r²SCAN run on Mn3C2 in Cmcm, #63 finished: unit cell volume (Z = 4) = 183.6 Å³
r²SCAN run on Al2SnTe4 in C2/c, #15 finished: unit cell volume (28 atoms) = 927.9 Å³
r²SCAN run on InSn3 in P63/mmc finished: unit cell volume = 214.7 Å³, number of formula units Z = 2
LDA run on La2AsP in P4/mmm, #123 finished: unit cell volume = 108.2 Å³, number of formula units Z = 1
r2SCAN+rVV10 run on GdBrCl2 in P2_1/m, #11 finished: unit cell volume (8 atoms) = 202.5 Å³, volume per atom = 25.31 Å³
PET-OMAD-S (machine-learned potential) run on Sc3Sb2Se in Immm, #71 finished: unit cell volume = 274.0 Å³, number of formula units Z = 2
r²SCAN run on K2TiGeSe4 in I-42m, #121 finished: unit cell volume (Z = 2) = 456.2 Å³
r²SCAN run on BaPdV2O8 in P-3, #147 finished: unit cell volume (Z = 1) = 170.2 Å³
PET-OMat-S (machine-learned potential) run on Ru4SiPd in P-6m2 finished: unit cell volume = 83.86 Å³, number of atoms in the cell = 6
r2SCAN+rVV10 run on Zn3Ta2O8 in C2/c, #15 finished: unit cell volume = 630.2 Å³, number of atoms in the cell = 52
r²SCAN run on KGdS2 in R-3m, #166 finished: unit cell volume (hexagonal axes) = 318.0 Å³, number of atoms in the cell = 12
r²SCAN run on MgYAu2Hg2 in P-3m1 finished: unit cell volume (Z = 1) = 128.0 Å³
r²SCAN run on CoNi6Zn3 in P2_1/m, #11 finished: unit cell volume (Z = 2) = 223.8 Å³, volume per atom = 11.19 Å³
rVV10 run on ThNAt in P4/nmm finished: unit cell volume (6 atoms) = 168.3 Å³, volume per atom = 28.04 Å³
PBEsol run on KBaSb in P6_3/mmc, #194 finished: unit cell volume = 224.4 Å³, number of formula units Z = 2
PBEsol run on Ti3CN2 in I4/mmm, #139 finished: unit cell volume = 113.9 Å³, number of formula units Z = 2, volume per atom = 9.493 Å³
r²SCAN run on AuAlBi in P4/nmm finished: unit cell volume = 131.9 Å³, number of formula units Z = 2
rVV10 run on CdAt2 in P4_2/nmc, #137 finished: unit cell volume = 264.7 Å³, number of formula units Z = 2
PET-MAD-S 1.6 (machine-learned potential) run on α-molybdenum digermanide finished: unit cell volume = 187.1 Å³, number of atoms in the cell = 12
OFR2 run on Fe5Co2 in R-3m finished: unit cell volume (hexagonal axes) = 234.4 Å³, number of atoms in the cell = 21
r²SCAN run on RuIrP in F-43m, #216 finished: unit cell volume = 169.0 Å³, number of formula units Z = 4
r²SCAN run on Na2(OH)I in P2_1/m, #11 finished: unit cell volume (Z = 2) = 192.8 Å³
HSE06 run on CdZn4O5 in R3m, #160 finished: unit cell volume (hexagonal axes, 30 atoms) = 381.8 Å³
HSE12s run on Hf3MoRu2 in P4/mmm, #123 finished: unit cell volume (Z = 1) = 103.3 Å³, volume per atom = 17.21 Å³
r²SCAN run on platinum ditelluride (PtTe2) in Pnnm, #58 finished: unit cell volume (Z = 2) = 156.2 Å³, volume per atom = 26.03 Å³
LDA run on Pd2S in P6_3/mmc, #194 finished: unit cell volume = 90.39 Å³, number of formula units Z = 2
r²SCAN run on BaSr7MnTi7O24 in R3m, #160 finished: unit cell volume (hexagonal axes, 120 atoms) = 1430 Å³, volume per atom = 11.92 Å³
PET-OMAD-S (machine-learned potential) run on Rb2ZnGeTe4 in I-42m, #121 finished: unit cell volume = 525.0 Å³, number of atoms in the cell = 16
PBEsol run on B2 NiGa in Pm-3m, #221 finished: unit cell volume (Z = 1) = 23.72 Å³, volume per atom = 11.86 Å³
PET-OMat-S (machine-learned potential) run on Hg3Se2Te in Pmm2 finished: unit cell volume = 393.6 Å³, number of formula units Z = 2
GFN1-xTB (tight binding) run on Ge4Si3C in Cm finished: unit cell volume (Z = 2) = 326.9 Å³
r²SCAN run on Ba3Al8 in Immm, #71 finished: unit cell volume = 609.0 Å³, number of atoms in the cell = 22, volume per atom = 27.68 Å³